[PBEsol] Mn4TlAl (Cmmm, no. 65): unit cell volume = 153.4 Å³, number of formula units Z = 2
[r2SCAN] Co3InC (Pm-3m) (remark: doubtful: a missing or small moment may come from starting with too little spin, or none): unit cell volume (Z = 1) = 54.54 Å³
[RPBE] MgY6Ag (P-6m2, no. 187): unit-cell volume (Z = 1) = 239.8 Å³
[r2SCAN] Mg2AgAu2 (P4/mbm, no. 127): cell volume V (Z = 2) = 184.2 Å³
[r²SCAN+D4] low quartz (SiO2): unit cell volume = 111.8 Å³, number of atoms in the cell = 9
[r2SCAN] YS2 (P21/c): unit cell volume (Z = 4) = 277.2 Å³, volume per atom = 23.10 Å³
[PBEsol] Cs2CeI5Br (Cm): unit cell volume (18 atoms) = 785.8 Å³
[optB86b-vdW] Mg2ZnS2Se (Cmc21): unit cell volume = 548.5 Å³, number of atoms in the cell = 24